DFT results

Crystal	Symmetry	Theory	Result
Ni12CuAl3	P4/mmm	DFT (r2SCAN)	Cu local moment 0.07 μ_B
MnFeZn$_6$	No. 123	DFT (r2SCAN)	Mn local moment 3.59 μ_B; Fe local moment 2.58 μ_B
CaCl$_3$F$_{12}$	No. 161	DFT (r2SCAN)	Cl local moment 0.08 μ_B
Cs₂UI₂Cl₄	I4/mmm	r2SCAN+U	U local moment 1.86 μ_B
Ce2NpO6	P-3m1	r2SCAN+U	Ce local moment 0.03 μ_B; Np local moment 2.65 μ_B
Rb$_3$OsCl$_8$	No. 186	r2SCAN+rVV10	Os local moment 1.56 μ_B
Eu2RhIrSn4	Amm2	DFT (r2SCAN)	Rh local moment -0.05 μ_B; Ir local moment -0.07 μ_B
CuMn$_2$GeS$_4$	No. 121	DFT (r2SCAN)	Mn local moment 4.12 μ_B; Ge local moment -0.09 μ_B; S local moment -0.03 μ_B